First-principles data

formula; space group; case; method; remark; result
Ag2MgSiTe4; I-42m; -; r2SCAN + SOC; The undoped crystal's own electrons and holes change the coefficient by 10 μV/K or more up to 10¹⁸ per cm³ at 900 K, and the second set's often at heavier doping and lower temperature too. Those values hang on the gap, and on giving electrons and holes the same relaxation time. r2SCAN usually makes a gap too narrow. HSE06 gives these bands a gap of 1.22 eV; "undoped Seebeck coefficient (600 K) -288 μV/K; undoped Seebeck coefficient (900 K) -129 μV/K"
Rb2Ta3Cl9; C2/m; -; r2SCAN+rVV10; -; "field gradient Vzz (Rb) -3.83 ×10²¹ V/m²; field gradient's asymmetry (Rb) 0.48; quadrupole coupling size (Rb) 12.4 MHz; highest NQR line (Rb) 6.41 MHz"
Ni5GeO4(BO3)2; #62; -; r2SCAN+U; -; "shear modulus 88 GPa; Young's modulus 230 GPa"
ZrSe2Cl12; #43; -; r2SCAN+rVV10; -; "elastic constant (C44) 8.9 GPa; elastic constant (C55) 9.5 GPa; elastic constant (C66) 4.6 GPa"
Ni5CuAl6; #65; -; DFT-r2SCAN; -; volume 11.9 Å³ per atom
LiBeP; #129; hole carriers; r2SCAN + SOC; -; "highest power factor over relaxation time (300 K) 23 ×10¹⁰ W/(m K² s); highest power factor over relaxation time (600 K) 52 ×10¹⁰ W/(m K² s); highest power factor over relaxation time (900 K) 86 ×10¹⁰ W/(m K² s)"
GdAlO3 perovskite; -; -; Boltzmann equation in r2SCAN; -; "share of the lattice thermal conductivity that is tunnelling between modes at 300 K by the Boltzmann equation in r2SCAN 6.55 %; mean width of the phonons, as a share of their frequency, at 300 K by the Boltzmann equation in r2SCAN 1.77 %"
MgHg2S3; #36; hole carriers; r2SCAN + SOC; The undoped crystal's own electrons and holes change the coefficient by 10 μV/K or more up to 10¹⁸ per cm³ at 900 K, and the second set's often at heavier doping and lower temperature too. Those values hang on the gap, and on giving electrons and holes the same relaxation time. r2SCAN usually makes a gap too narrow. HSE06 gives these bands a gap of 1.74 eV; highest power factor over relaxation time (with a coefficient of at least 100 microvolt per K, 300 K) 10 ×10¹⁰ W/(m K² s)
OsBiSe; #14; (010) slab, 9.6 Å thick; DFT-HSE06; -; calculated band gap 0.00 eV
MnNi2Ge3; #65; -; DFT-r2SCAN; -; "mean field temperature 1050 K; Curie Weiss temperature -240 K; magnon bandwidth 293 meV"
Zn2PaBr8; #12; -; r2SCAN+rVV10; -; magnetisation 0.029 T
C10H8BrNO2; #2; -; r2SCAN+rVV10; -; distance to the next valence band 0.31 eV
anti-K2NiF4-type Ca4Bi2O (001)/tetragonal ZnP2 (001); -; -; r2SCAN+rVV10 with HSE06 band edges; -; "valence offset (film less substrate) 1.83 eV; conduction offset (film less substrate) 0.63 eV"
C16H13Br2NO; #11; -; r2SCAN+rVV10; -; "field gradient Vzz (O) 13.6 ×10²¹ V/m²; field gradient's asymmetry (O) 0.37; quadrupole coupling size (O) 8.41 MHz; highest NQR line (O) 2.46 MHz; field gradient Vzz (N) -7.26 ×10²¹ V/m²; field gradient's asymmetry (N) 0.00"
Na3NiO3; #2; -; Boltzmann equation in r2SCAN; -; "share of the lattice thermal conductivity that is tunnelling between modes at 300 K by the Boltzmann equation in r2SCAN 17.68 %; mean width of the phonons, as a share of their frequency, in r2SCAN at 300 K 4.0 %"
Fe3N2; #57; -; DFT-HSE06; -; calculated least direct gap 0.81 eV
Mg2PdPt; #139; -; DFT-r2SCAN; -; "shear modulus 49 GPa; Young's modulus 130 GPa"
Y3SbO6; R-3; -; DFT-r2SCAN; doubtful; hole mass (harmonic mean over directions) 2.148 m_e
Ba3Ca2Sb4; C2/m; -; r2SCAN+rVV10; -; "nearest neighbours (Sb–Sb) 2.85 Å; nearest neighbours (Ca–Sb) 3.04 Å; nearest neighbours (Ba–Sb) 3.43 Å"
YPt; #63; -; DFT-r2SCAN; -; "field gradient Vzz (Y) 0.85 ×10²¹ V/m²; field gradient's asymmetry (Y) 0.49"
Hg2TeS; #160; -; r2SCAN+rVV10; -; "reflectance (450 nm) 30 %; reflectance (550 nm) 35 %; reflectance (633 nm) 36 %; reflectance (650 nm) 35 %"
SrPO3F; #14; hole carriers; HSE06 + SOC; The holes are so heavy that they may hop rather than move in bands, which the calculation assumes; "highest power factor over relaxation time (300 K) 9.5 ×10¹⁰ W/(m K² s); highest power factor over relaxation time (600 K) 12 ×10¹⁰ W/(m K² s); highest power factor over relaxation time (900 K) 12 ×10¹⁰ W/(m K² s)"
Ca3Au4P2; #12; -; DFT-r2SCAN; -; "absorption of a small sphere in water (400 to 700 nm) 15 μm²/μm³; absorption of a small sphere in water (700 to 1350 nm) 6.8 μm²/μm³"
Ca6InO8; Fm-3m; neutral H interstitial, 30-atom cell, from the pure elements; DFT-HSE06; doubtful: it includes the strain energy of another functional's geometry; defect formation energy -3.17 eV